monoclinic LiAg3Ru2O6 (space group C2/m) / r2SCAN / constant-volume heat capacity at 50 K: 50 J/(mol K) / constant-volume heat capacity at 100 K: 109 J/(mol K) / constant-volume heat capacity at 200 K: 193 J/(mol K) / constant-volume heat capacity at 298 K: 238 J/(mol K) / constant-volume heat capacity at 600 K: 281 J/(mol K) / constant-volume heat capacity at 1000 K: 293 J/(mol K)
tetragonal La2O (space group P4/mmm) / r2SCAN / constant-volume heat capacity at 50 K: 32.1 J/(mol K) / constant-volume heat capacity at 100 K: 51.9 J/(mol K) / constant-volume heat capacity at 200 K: 66.6 J/(mol K) / constant-volume heat capacity at 298 K: 70.8 J/(mol K) / constant-volume heat capacity at 600 K: 73.8 J/(mol K) / constant-volume heat capacity at 1000 K: 74.4 J/(mol K)
rhombohedral AgHg3SbO6 (space group R-3c) / r2SCAN / constant-volume heat capacity at 50 K: 85 J/(mol K) / constant-volume heat capacity at 100 K: 132 J/(mol K) / constant-volume heat capacity at 200 K: 191 J/(mol K) / constant-volume heat capacity at 298 K: 224 J/(mol K) / constant-volume heat capacity at 600 K: 260 J/(mol K) / constant-volume heat capacity at 1000 K: 268 J/(mol K)
Cu3Cr8SnS16 (space group R3m) / r2SCAN / constant-volume heat capacity at 50 K: 101 J/(mol K) / constant-volume heat capacity at 100 K: 305 J/(mol K) / constant-volume heat capacity at 200 K: 538 J/(mol K) / constant-volume heat capacity at 298 K: 619 J/(mol K) / constant-volume heat capacity at 600 K: 678 J/(mol K) / constant-volume heat capacity at 1000 K: 692 J/(mol K)
rhombohedral Ca3Pd2 (space group R-3) / r2SCAN / constant-volume heat capacity at 50 K: 54.0 J/(mol K) / constant-volume heat capacity at 100 K: 95.0 J/(mol K) / constant-volume heat capacity at 200 K: 116.0 J/(mol K) / constant-volume heat capacity at 298 K: 120.5 J/(mol K) / constant-volume heat capacity at 600 K: 123.5 J/(mol K) / constant-volume heat capacity at 1000 K: 124.5 J/(mol K)
monoclinic Eu5Ru2O12 (space group C2/m) / r2SCAN / constant-volume heat capacity at 50 K: 63 J/(mol K) / constant-volume heat capacity at 100 K: 165 J/(mol K) / constant-volume heat capacity at 200 K: 312 J/(mol K) / constant-volume heat capacity at 298 K: 382 J/(mol K) / constant-volume heat capacity at 600 K: 446 J/(mol K) / constant-volume heat capacity at 1000 K: 464 J/(mol K)
monoclinic Sr2CaSnSe4 (space group P2/m) / r2SCAN+rVV10 / constant-volume heat capacity at 50 K: 88.0 J/(mol K) / constant-volume heat capacity at 100 K: 155.2 J/(mol K) / constant-volume heat capacity at 200 K: 186.4 J/(mol K) / constant-volume heat capacity at 298 K: 193.6 J/(mol K) / constant-volume heat capacity at 600 K: 198.4 J/(mol K) / constant-volume heat capacity at 1000 K: 199.2 J/(mol K)
tetragonal Sr2CoSi2O7 (space group P-421m) / r2SCAN+U / constant-volume heat capacity at 50 K: 42 J/(mol K) / constant-volume heat capacity at 100 K: 101 J/(mol K) / constant-volume heat capacity at 200 K: 172 J/(mol K) / constant-volume heat capacity at 298 K: 214 J/(mol K) / constant-volume heat capacity at 600 K: 268 J/(mol K) / constant-volume heat capacity at 1000 K: 287 J/(mol K)
SrZn(SeO4)2 (space group R-3) / r2SCAN / constant-volume heat capacity at 50 K: 54 J/(mol K) / constant-volume heat capacity at 100 K: 114 J/(mol K) / constant-volume heat capacity at 200 K: 184 J/(mol K) / constant-volume heat capacity at 298 K: 223 J/(mol K) / constant-volume heat capacity at 600 K: 272 J/(mol K) / constant-volume heat capacity at 1000 K: 288 J/(mol K)
tetragonal Na4SnS4 (sodium orthothiostannate) (space group P-421c) / r2SCAN / constant-volume heat capacity at 50 K: 62.1 J/(mol K) / constant-volume heat capacity at 100 K: 136.8 J/(mol K) / constant-volume heat capacity at 200 K: 192.6 J/(mol K) / constant-volume heat capacity at 298 K: 208.8 J/(mol K) / constant-volume heat capacity at 600 K: 220.5 J/(mol K) / constant-volume heat capacity at 1000 K: 223.2 J/(mol K)
cubic Tm2Ti2O7 (thulium dititanate) (space group Fd-3m) / r2SCAN / constant-volume heat capacity at 50 K: 45 J/(mol K) / constant-volume heat capacity at 100 K: 95 J/(mol K) / constant-volume heat capacity at 200 K: 172 J/(mol K) / constant-volume heat capacity at 298 K: 212 J/(mol K) / constant-volume heat capacity at 600 K: 255 J/(mol K) / constant-volume heat capacity at 1000 K: 267 J/(mol K)
rhombohedral CaNi3(CO3)4 (space group R32) / r2SCAN+U / constant-volume heat capacity at 50 K: 40 J/(mol K) / constant-volume heat capacity at 100 K: 130 J/(mol K) / constant-volume heat capacity at 200 K: 244 J/(mol K) / constant-volume heat capacity at 298 K: 308 J/(mol K) / constant-volume heat capacity at 600 K: 410 J/(mol K) / constant-volume heat capacity at 1000 K: 460 J/(mol K)
CaCoGe2O6 (space group C2/c) / r2SCAN+U / constant-volume heat capacity at 50 K: 24 J/(mol K) / constant-volume heat capacity at 100 K: 77 J/(mol K) / constant-volume heat capacity at 200 K: 149 J/(mol K) / constant-volume heat capacity at 298 K: 186 J/(mol K) / constant-volume heat capacity at 600 K: 228 J/(mol K) / constant-volume heat capacity at 1000 K: 241 J/(mol K)
Cu6SnWS8 (space group F-43m) / r2SCAN / constant-volume heat capacity at 50 K: 106 J/(mol K) / constant-volume heat capacity at 100 K: 216 J/(mol K) / constant-volume heat capacity at 200 K: 325 J/(mol K) / constant-volume heat capacity at 298 K: 362 J/(mol K) / constant-volume heat capacity at 600 K: 389 J/(mol K) / constant-volume heat capacity at 1000 K: 395 J/(mol K)
hexagonal Hf2CP (space group P63/mmc) / r2SCAN / constant-volume heat capacity at 50 K: 17.6 J/(mol K) / constant-volume heat capacity at 100 K: 42.8 J/(mol K) / constant-volume heat capacity at 200 K: 71.2 J/(mol K) / constant-volume heat capacity at 298 K: 83.6 J/(mol K) / constant-volume heat capacity at 600 K: 95.2 J/(mol K) / constant-volume heat capacity at 1000 K: 98.0 J/(mol K)
orthorhombic K2AsH (space group Cmcm) / r2SCAN+rVV10 / constant-volume heat capacity at 50 K: 41.2 J/(mol K) / constant-volume heat capacity at 100 K: 65.2 J/(mol K) / constant-volume heat capacity at 200 K: 80.4 J/(mol K) / constant-volume heat capacity at 298 K: 85.6 J/(mol K) / constant-volume heat capacity at 600 K: 91.6 J/(mol K) / constant-volume heat capacity at 1000 K: 95.2 J/(mol K)
monoclinic SrBiO2(NO3) (space group Cm) / r2SCAN / constant-volume heat capacity at 50 K: 46.4 J/(mol K) / constant-volume heat capacity at 100 K: 84.8 J/(mol K) / constant-volume heat capacity at 200 K: 123.2 J/(mol K) / constant-volume heat capacity at 298 K: 144.0 J/(mol K) / constant-volume heat capacity at 600 K: 176.0 J/(mol K) / constant-volume heat capacity at 1000 K: 189.6 J/(mol K)
monoclinic Ca5MnO6 (space group C2/m) / r2SCAN+U / constant-volume heat capacity at 50 K: 24 J/(mol K) / constant-volume heat capacity at 100 K: 101 J/(mol K) / constant-volume heat capacity at 200 K: 209 J/(mol K) / constant-volume heat capacity at 298 K: 252 J/(mol K) / constant-volume heat capacity at 600 K: 286 J/(mol K) / constant-volume heat capacity at 1000 K: 294 J/(mol K)
tetragonal Ba2TaO4 (space group I4/mmm) / r2SCAN / constant-volume heat capacity at 50 K: 37.1 J/(mol K) / constant-volume heat capacity at 100 K: 80.5 J/(mol K) / constant-volume heat capacity at 200 K: 128.1 J/(mol K) / constant-volume heat capacity at 298 K: 149.1 J/(mol K) / constant-volume heat capacity at 600 K: 167.3 J/(mol K) / constant-volume heat capacity at 1000 K: 171.5 J/(mol K)
alpha-VO(SO4) (space group P4/n) / r2SCAN+U+rVV10 / constant-volume heat capacity at 50 K: 12.6 J/(mol K) / constant-volume heat capacity at 100 K: 41.3 J/(mol K) / constant-volume heat capacity at 200 K: 83.3 J/(mol K) / constant-volume heat capacity at 298 K: 109.9 J/(mol K) / constant-volume heat capacity at 600 K: 148.4 J/(mol K) / constant-volume heat capacity at 1000 K: 163.8 J/(mol K)
A15 Mo3Al (space group Pm-3n) / r2SCAN / constant-volume heat capacity at 50 K: 12.0 J/(mol K) / constant-volume heat capacity at 100 K: 45.6 J/(mol K) / constant-volume heat capacity at 200 K: 78.8 J/(mol K) / constant-volume heat capacity at 298 K: 89.2 J/(mol K) / constant-volume heat capacity at 600 K: 96.8 J/(mol K) / constant-volume heat capacity at 1000 K: 98.8 J/(mol K)
Zn2TeS (space group Cm) / r2SCAN / constant-volume heat capacity at 50 K: 32.4 J/(mol K) / constant-volume heat capacity at 100 K: 63.6 J/(mol K) / constant-volume heat capacity at 200 K: 87.2 J/(mol K) / constant-volume heat capacity at 298 K: 93.6 J/(mol K) / constant-volume heat capacity at 600 K: 98.0 J/(mol K) / constant-volume heat capacity at 1000 K: 99.2 J/(mol K)
orthorhombic OsOCl2 (space group Immm) / r2SCAN+rVV10 / constant-volume heat capacity at 50 K: 16.4 J/(mol K) / constant-volume heat capacity at 100 K: 41.6 J/(mol K) / constant-volume heat capacity at 200 K: 70.8 J/(mol K) / constant-volume heat capacity at 298 K: 82.8 J/(mol K) / constant-volume heat capacity at 600 K: 94.4 J/(mol K) / constant-volume heat capacity at 1000 K: 97.6 J/(mol K)
BaSrTa2O7 (space group Immm) / r2SCAN / constant-volume heat capacity at 50 K: 46 J/(mol K) / constant-volume heat capacity at 100 K: 108 J/(mol K) / constant-volume heat capacity at 200 K: 182 J/(mol K) / constant-volume heat capacity at 298 K: 219 J/(mol K) / constant-volume heat capacity at 600 K: 256 J/(mol K) / constant-volume heat capacity at 1000 K: 267 J/(mol K)